V6C3N (R3, no. 146); PBEsol; density of states within about 0.2 eV of the Fermi level 0.665 states/eV per atom